* FeCr2S4 (C2/m), -2.4% biaxial strain in the (001) plane, other dimensions held: PBEsol+DMFT electronic heat capacity coefficient γ 15.932 mJ/(mol K²)
* Y$_{8}$NiGa$_{2}$ (#12): r²SCAN energy above hull 84 meV/atom, cohesive energy 4.22 eV/atom, states at Fermi level 0.74 per eV per atom, unenhanced Sommerfeld coefficient 19.2 mJ/(mol K²), density 5.17 g/cm³
* Sc$_{5}$PdAl$_{4}$ (#123): r²SCAN energy above hull 19 meV/atom, cohesive energy 4.42 eV/atom, states at Fermi level 0.38 per eV per atom, unenhanced Sommerfeld coefficient 9.0 mJ/(mol K²), density 3.85 g/cm³
* SrMg$_{5}$Au$_{2}$ (#71): r²SCAN energy above hull 13 meV/atom, cohesive energy 2.61 eV/atom, states at Fermi level 0.48 per eV per atom, unenhanced Sommerfeld coefficient 8.96 mJ/(mol K²), density 5.28 g/cm³, formation energy with spin-orbit coupling -0.476 eV/atom
* non-crystalline Al$_{20.6}$Si$_{16.8}$O$_{58.9}$N$_{3.8}$: r2SCAN+rVV10 (remark: a learned potential made the glass) vibrational entropy at 300 K 1.64 k_B per atom, zero-point energy 97.9 meV/atom
* YNbFe10 (Pmmm): r²SCAN energy above hull 120 meV/atom, cohesive energy 4.66 eV/atom, states at Fermi level 0.60 per eV per atom, unenhanced Sommerfeld coefficient 17.0 mJ/(mol K²), density 7.30 g/cm³
* Ta$_{4}$SnC$_{2}$ (#63), element: Ta: r2SCAN, harmonic, at constant volume harmonic heat capacity at 298 K by r2SCAN 146.3 J/(mol K)
* Ti$_{2}$AlSn (#123): r²SCAN energy above hull 75 meV/atom, cohesive energy 4.42 eV/atom, states at Fermi level 0.59 per eV per atom, unenhanced Sommerfeld coefficient 5.56 mJ/(mol K²), density 5.73 g/cm³, formation energy with spin-orbit coupling -0.367 eV/atom
* MgPdPt$_{4}$As (#123): r²SCAN energy above hull 7 meV/atom, cohesive energy 5.01 eV/atom, states at Fermi level 0.31 per eV per atom, unenhanced Sommerfeld coefficient 5.04 mJ/(mol K²), density 14.77 g/cm³, formation energy with spin-orbit coupling -0.489 eV/atom
* CaLaAg$_{2}$ (#123): r²SCAN energy above hull 28 meV/atom, cohesive energy 3.21 eV/atom, states at Fermi level 0.83 per eV per atom, unenhanced Sommerfeld coefficient 7.80 mJ/(mol K²), density 6.23 g/cm³
* Pd2AgAu5 (Pbam): r²SCAN energy above hull 3 meV/atom, cohesive energy 3.63 eV/atom, states at Fermi level 0.30 per eV per atom, unenhanced Sommerfeld coefficient 5.76 mJ/(mol K²), density 16.15 g/cm³, formation energy with spin-orbit coupling -0.108 eV/atom
* CaBi$_{2}$O$_{5}$ (#63): r²SCAN energy above hull 84 meV/atom, cohesive energy 4.20 eV/atom, states at Fermi level 0.26 per eV per atom, unenhanced Sommerfeld coefficient 4.96 mJ/(mol K²), density 6.56 g/cm³, formation energy with spin-orbit coupling -1.479 eV/atom